Computed values

When BiSb in R3m is calculated with PBE+D3(BJ), the unit-cell volume (hexagonal axes) is 197.5 Å³ and the number of atoms in the cell is 6.

We ran MS-PBEl on Rh7Zn in Fm-3m and found that its unit cell volume is 436.0 Å³ and its number of formula units Z is 4.

When ordered Hf0.5Zr0.5O2 in No. 12 is calculated with DFT (r2SCAN), the unit cell volume (24 atoms) is 350.3 Å³.

When Ru3Rh4 in No. 12 is calculated with DFT-PBE, the conventional cell volume (14 atoms) is 195.2 Å³.